Bi2Ba4S (space group I4/mmm) / MACE-MPA-0+D3(BJ) (machine-learned potential) / unit cell volume (14 atoms): 616.3 Å³ / volume per atom: 44.02 Å³
Ca2MgAg4Zn3 (space group P-4m2) / DFT (r2SCAN) / unit cell volume: 208.1 Å³ / number of atoms in the cell: 10
GaN (gallium nitride) (space group P-6m2) / rev-vdW-DF2 / unit cell volume: 54.28 Å³ / number of formula units Z: 2
PbMg2GeAs4 (space group I-4) / DFT (PBEsol) / cell volume V (Z = 2): 428.0 Å³ / volume per atom: 26.75 Å³
Au2Hf (space group I4/mmm) / DFT (PBEsol) / unit cell volume: 107.7 Å³ / number of atoms in the cell: 6
NiCoRu (space group I4mm) / MACE-MPA-0 (machine-learned potential) / volume of the unit cell (Z = 2): 72.11 Å³
Mn8La3B6 (space group Fmmm) / DFT (PBE) / cell volume (Z = 4): 877.9 Å³
AlTiN2 (space group P-4m2) / PET-OMAD-S (machine-learned potential) / volume of the conventional unit cell: 45.01 Å³ / number of formula units Z: 1
PtSe2I6 (space group P-1) / PET-OMat-S+D3(BJ) (machine-learned potential) / volume of the conventional unit cell (Z = 1): 314.1 Å³
NbS2 (niobium disulfide) (space group P6_3mc) / GFN1-xTB (tight binding) / unit cell volume: 93.57 Å³ / number of atoms in the cell: 6 / volume per atom: 15.60 Å³
SiGeO4 (space group P6_3mc) / SevenNet-0+D3(BJ) (machine-learned potential) / volume of the conventional unit cell (12 atoms): 228.1 Å³
Heusler HfNi2Al (space group Fm-3m) / optB88-vdW / volume of the unit cell: 224.4 Å³ / number of formula units Z: 4
MgNa2S2 (space group P-3m1) / r2SCAN+rVV10 / unit cell volume: 99.05 Å³ / number of formula units Z: 1
beta-vanadium pentoxide (space group P2_1/m) / r2SCAN+rVV10 / volume of the unit cell (14 atoms): 156.0 Å³
Mo6Ta2W (space group P-31m) / DFT (PBEsol) / cell volume V (Z = 1): 142.3 Å³
VNb2Ra3O9 (space group P-3m1) / r2SCAN+U / unit-cell volume: 213.9 Å³ / number of atoms in the cell: 15